Calculated properties

melt-quenched amorphous Al0.49Si0.32P0.19O1.85
functional: r2SCAN+rVV10
remark: a learned potential made the glass
mean Born charge (Al): 2.75 e
mean Born charge (O): -1.64 e
mean Born charge (P): 3.54 e
mean Born charge (Si): 3.20 e

orthorhombic InVO4, vanadium on the In site
functional: r2SCAN with HSE06 band edges
zero phonon line (hole capture at charge 0): 2.53 eV
relaxation energy (hole capture at charge 0): 0.60 eV
mean phonon energy (hole capture at charge 0): 94 meV
emission peak if radiative (hole capture at charge 0): 1.93 eV

VNiP (space group Pnma)
functional: r2SCAN meta-GGA
largest spin moment within a sphere: 1.28 μB
best other order less best altermagnet: -60 meV per magnetic atom

C3HO6Tb (space group Pnma)
functional: HSE06 hybrid DFT
remark: 4f levels left out
calculated least direct gap: 5.04 eV

Zr2Ir3In2 (space group R-3m)
functional: r2SCAN meta-GGA
elastic constant (C11): 256 GPa
elastic constant (C12): 125 GPa
elastic constant (C13): 116 GPa
elastic constant (C33): 239 GPa
elastic constant (C44): 46.9 GPa
elastic constant (C14): 16.4 GPa

La2MgC (space group P63/mmc)
functional: r2SCAN meta-GGA
nearest neighbours (La–C): 2.59 Å
nearest neighbours (Mg–Mg): 3.69 Å

ordered Ga0.2Al0.8P0.4As0.6 (space group R3m), shear strain of +5.4% between the [11-20] and [0001] directions
functional: AK13
mean electron effective mass: 0.50 electron masses

Hf2NiZnN (space group P4/nmm)
functional: r2SCAN meta-GGA
width of hyperbolic range: 0.12 eV
mean interband ε2 from 800 to 2500 nm: 30

KZrAsO5 (space group C2/c)
functional: vdW-DF3-opt1
calculated band gap: 3.01 eV

TlTaS3 (space group Pnma), Pb on Tl's site
functional: HSE06 hybrid DFT
transition level above valence band (+1/0): 1.09 eV
transition level below conduction band (+1/0): 0.00 eV

Ni8Ga2Sb, thin (001)-oriented layer, ≈11-Å-thick layer, indices in the ordered crystal's lattice basis
functional: DFT (PBEsol)
lattice constant a: 3.667 Å
lattice constant b: 12.82 Å
mean distance to the nearest neighbour: 2.428 Å
height between the outermost atoms: 10.08 Å

chalcopyrite CuInS2 (space group I-42d), interstitial Cu (Cu_{i}), optimal growth conditions for forming the defect
functional: r2SCAN with HSE06 band edges
formation energy with Fermi level in mid gap: 1.17 eV

NdAu2Si2 (space group I4/mmm)
functional: r2SCAN meta-GGA
states at the Fermi level: 0.24 per eV per atom

Ca4Ni3C5 (space group C2/m)
functional: r2SCAN meta-GGA
elastic constant (C46): -0.8 GPa

PbSb2O6-type CaSb2O6 (space group P-31m), Li on Ca's site
functional: r2SCAN with HSE06 band edges
zero phonon line (electron capture at charge 0): 3.40 eV
relaxation energy (electron capture at charge 0): 1.22 eV
mean phonon energy (electron capture at charge 0): 58 meV
lower bound on the Huang Rhys factor (electron capture at charge 0): 21.0
classical barrier to nonradiative capture (electron capture at charge 0): 0.97 eV
emission peak if radiative (electron capture at charge 0): 2.18 eV

Ca4Mg3H14 (space group P-62m)
functional: r2SCAN meta-GGA
remark: signs depend on the cell's orientation
Pockels coefficient (r11): 0.58 pm/V

NaBeSb (space group P6_3/mmc)
functional: r2SCAN+D3(BJ)
static dielectric constant: 12.4

stibnite Sb2S3 (space group Pnma), Sn incorporated on the Sb sublattice (SnSb), Wyckoff position 4c at (0.35, 0.25, 0.97), growth conditions giving the defect its lowest formation energy
functional: r2SCAN+rVV10 with HSE06 band edges
remark: further charges may be stable
formation energy with Fermi level at valence band top (charge +1): -0.05 eV
formation energy with Fermi level at valence band top (charge 0): 0.69 eV
formation energy with Fermi level at valence band top (charge -1): 1.24 eV

Ru2Si contact on BAs (110)
functional: r2SCAN with HSE06 band edges
remark: this method failed a lab check: a barrier's change between two contacts on one III–V crystal; this method failed a lab check: a barrier's change between two nitrides or other such compounds on Si or Ge
electron barrier: 1.55 eV
hole barrier: 0.207 eV

LiSrAs (space group Pnma)
functional: r2SCAN meta-GGA
calculated smallest direct gap: 1.500 eV

YNiRh4Ga2 (space group P4/mmm)
functional: r2SCAN meta-GGA
net magnetic moment: 0.00 μB per atom

Ti5Si3 (space group P6_3/mcm), isolated Sb impurity
functional: r2SCAN meta-GGA
remark: it replaces Si; with a chemical potential of -2.13 eV for the replaced atom
heat of solution from its element: -1.21 eV

AmMoO5 (space group P21/c)
functional: r2SCAN meta-GGA
energy above hull: 43 meV/atom
cohesive energy: 5.62 eV/atom
density: 7.00 g/cm³
formation energy with spin-orbit coupling: -2.511 eV/atom

ordered YIr2Ge1.5Si0.5 (space group P-4m2), neutral Ir vacancy defect (VIr) (site 3 of 3), 30-atom cell, chemical potentials of the pure elements
functional: HSE06 hybrid DFT
remark: doubtful: it includes the strain energy of another functional's geometry
formation energy: 1.79 eV